r2SCAN meta-GGA run on Ce₂MnN₃ [#71] finished: cell volume = 164.9 Å³, number of formula units Z = 2
SevenNet-l3i5 (machine-learned potential) run on Hg₄CdSeTe₄ [#82] finished: conventional cell volume = 712.7 Å³, number of formula units Z = 2
r2SCAN meta-GGA run on PdCl₂ (palladium dichloride) [#58] finished: unit-cell volume = 156.1 Å³, number of formula units Z = 2
HSE06 hybrid DFT run on VO₂ (vanadium(IV) oxide) [#61] finished: unit cell volume = 243.4 Å³, number of formula units Z = 8
SG4 run on Sc₄HfNi₅ [#123] finished: conventional cell volume (Z = 1) = 154.5 Å³
DFT (PBE) run on L12 MgAg₃ finished: unit cell volume (4 atoms) = 72.04 Å³
DFT (PBE) run on ordered Ge₀.₂₅Si₀.₇₅ [#156] finished: cell volume (4 atoms) = 84.52 Å³
r2SCAN+D3(BJ) run on rock-salt carborundum [#225] finished: conventional cell volume = 64.53 Å³, number of atoms in the cell = 8